Simulation summary

Calculations on rhombohedral SrCN2 (01-12) deposited on tetragonal WO3 (001) with r2SCAN+rVV10 yield a work of separation (WoS) of 0.50 J/m², a closest atomic contact across the interface of 2.46 Å and an interface dipole Δ of -1.65 eV. With r2SCAN + spin-orbit coupling, we obtain for ZnTl2SiSe4 [I-42m, no. 121] a valence-band spin-splitting energy of 0.00 meV, an energy separation of the spin-split conduction bands of 0.00 meV and a spin-splitting parameter α of the conduction band of 0.07 eV Å. Calculations on NiBaF5 [P2_12_12_1, no. 19] with r2SCAN+U yield a net magnetization of 0.1 μB per atom. Calculations on half-Heusler BiNiHo with r2SCAN + spin-orbit coupling (remark: The undoped crystal's own electrons and holes change the coefficient by 10 μV/K or more up to 10¹⁸ per cm³ at 300 K, up to 10¹⁹ at 600 K and up to 10²⁰ at 900 K, and the second set's often at heavier doping and lower temperature too. Those values, of which some even have their sign reversed, hang on the gap, and on giving electrons and holes the same relaxation time. In the DFT code and without spin-orbit coupling, HSE06 gives these bands a gap of 0.30 eV) yield a Seebeck coefficient at zero doping and T = 300 K of 59 μV/K, a Seebeck coefficient at zero doping and T = 600 K of 3 μV/K and a Seebeck coefficient at zero doping and T = 900 K of -17 μV/K. Calculations on BaSr6Mg [Amm2] with DFT-r2SCAN yield a compression modulus of 12 GPa. With DFT-PBEsol, we obtain for BaTa2As2O11 [R-3m] (remark: without LO-TO splitting) an ω_max(Γ) of 1045 cm-1. Calculations on Ga2Bi2BaO7 [C2, no. 5] (absolute temperature 600 K) with DFT-r2SCAN yield a lattice contribution to the thermal conductivity along a within one grain of size 100 nm of 0.89 W/m·K, a b-axis lattice thermal conductivity of a single 100 nm grain of 0.79 W/m·K and a grain-interior phonon thermal conductivity parallel to c at 100 nm grain size of 0.71 W/m·K. With r2SCAN+rVV10, we obtain for SmPmK2S4 [P2/m, no. 10] a CBM effective mass of 0.57 m_e. With DFT-HSE06, we obtain for ZrHfFr8Te8 [Amm2, no. 38] a theoretical density of 5.233 g/cc, an average nearest-neighbor distance ⟨d_NN⟩ of 3.285 Å, a unit-cell edge length a of 11.19 Å, a cell length b of 11.18 Å, a unit-cell edge length c of 15.60 Å and an average distance d_avg from Hf to the 4 nearest atoms of 2.722 Å. With DFT-PBEsol, we obtain for C7Si5 [Pm, no. 6] an average DOS within approximately ±0.4 eV of the Fermi level of 0.165 states/eV per atom. With DFT-r2SCAN, we obtain for ScGeSe [P4/nmm, no. 129] an avg. Bader vol. (Sc) of 11.0 Å³, an avg. Bader vol. (Ge) of 21.5 Å³ and an avg. Bader vol. (Se) of 26.4 Å³. Calculations on SnAg2TlCl8 [P-1, no. 2] with r2SCAN+rVV10 yield a N(E_F) of 0.20 per eV per atom. Calculations on Ni2MgO4 [I4_1/a, no. 88] with r2SCAN+U yield a T_Curie of 45 K, a magnetic transition temperature (MFA) of 53 K, a paramagnetic Curie–Weiss temperature of 53 K, a magnon bandwidth W of 42 meV, a spin-wave stiffness coefficient of 98 meV Å² and an exchange stiffness coefficient of 1.1 pJ/m. Calculations on Np2LiK3O6 [C2/m, no. 12] with DFT-r2SCAN yield a shortest Np–O bond length of 2.26 Å, a shortest Li–O bond length of 2.41 Å and a shortest K–O bond length of 2.68 Å. With DFT-HSE06, we obtain for Sc2MgC [R-3m, no. 166] (fixed MgSc2O cell) a computed band-gap energy of 0.0 eV. With r2SCAN+rVV10, we obtain for amorphous Ga30As21Se49 (remark: a learned potential made the glass; this method failed its lab check; its conductivities tend to be low) an AF thermal conductivity at 600 K of 0.216 W/m·K. With r2SCAN+DMFT on the frontier bands at 600 K, paramagnetic, we obtain for Ru2Y2O7 [Fd-3m, no. 227] (bands: r2scan, kelvin: 600) an E_g from paramagnetic frontier-band DMFT of 1.2 eV and a paramagnetic-state persistent on-site moment (one Cartesian component) from dynamical mean-field theory on the frontier bands of 2 μ_B. With TASK, we obtain for YNi2B2C [I4/mmm] an average DOS within approximately ±0.2 eV of the Fermi level of 0.463 states/eV per atom. With r2SCAN+U+rVV10, we obtain for Cr2O5 [P-1, no. 2] an E above hull of 169 meV atom⁻¹ and a theoretical density of 3.34 g/cc. With G0W0+BSE, we obtain for the (0001) surface of Li3As [P63/mmc] (3.9 Å film) an exciton binding energy (lowest direct state) of 0.913 eV and a lowest optically allowed excitonic transition energy of 1.723 eV. With LAK, we obtain for GaAl3As2Bi2 [P3m1, no. 156] (fixed GaAl3As2Sb2 cell) an average DOS within approximately ±0.2 eV of the Fermi level of 0.028 states/eV per atom. With r2SCAN with HSE06 band edges, we obtain for the point defect La_Sr in Ga2Sr3P4 [C2/c, no. 15] (lattice site 4e (0, 0.1, 0.25), growth environment where the defect forms most readily) a formation energy (E_F = E_g/2) of 0.56 eV. Calculations on CeLiKSe3 [P2_1/m, no. 11] with r2SCAN+rVV10 shifted to the HSE06 gap yield a long-wavelength index of refraction of 2.39, a clamped-ion dielectric permittivity ε(∞) of 5.71, a n(589 nm) of 2.99, a zero-frequency electronic birefringence Δn(0) of 0.287, an optical birefringence at 589 nm of 0.798 and a direct absorption onset at α = 1 μm⁻¹ of 2.11 eV. With DFT-r2SCAN, we obtain for ScYSi4CN6 [P6_3mc, no. 186] a ⟨q_Bader⟩(Y) of 2.13 e, a ⟨q_Bader⟩(Sc) of 2.05 e, a ⟨q_Bader⟩(Si) of 3.12 e, a ⟨q_Bader⟩(C) of -2.98 e and a ⟨q_Bader⟩(N) of -2.28 e. With DFT-r2SCAN, we obtain for RuTc3Sc2(11-20) [P6_3/mmc, no. 194] a work function φ of 4.1 eV. Calculations on rock-salt NaBr [Fm-3m] (-1% uniaxial strain along [110]) with DFT (LDA) yield a hole effective mass (harmonic mean over directions) of 0.887 m_e, a strain energy per atom of 0.258 meV atom⁻¹ and a longitudinal stress in uniaxial tension (+) or compression (−) of -0.336 GPa. Calculations on SrAu4In6 [I-42m] with DFT-r2SCAN yield a C_abs/V of a small sphere in water (400–700 nm) of 15 μm²/μm³ and a C_abs/V of a small sphere in water (700–1350 nm) of 3.2 μm²/μm³. Calculations on Zn5TeSe4 [P3m1, no. 156] with G0W0 with spin-orbit coupling yield a computed band-gap energy of 1.5 eV. Calculations on Ca2O2Cl2 [C2/m, no. 12] with DFT-HSE06 yield a computed band-gap energy of 5.0 eV. Calculations on KCu2AsS3 [P-1] with r2SCAN shifted to the HSE06 gap yield a refractive index n for 589 nm light polarised nearly perpendicular to (010) of 2.72, a refractive index at 33° from [001] at a wavelength of 589 nm of 3.19 and a RI at 589 nm (vibration direction 34° from a) of 3.26. Calculations on BaCuSe2O6(010) [C2/c, no. 15] (a half layer of O termination above a half layer of O and 2 O) with DFT-r2SCAN yield an offset of the empty surface band minimum below the bulk CBM of 0.56 eV and a mean in-plane tensile surface stress of -0.4 N/m. With r2SCAN+rVV10, we obtain for C5H5CuN4 [Pca2_1, no. 29] an electron effective mass along c of 4.7 m_e, an a-axis electron effective mass of 45 m_e and an electron m* (∥ b) of 50 m_e.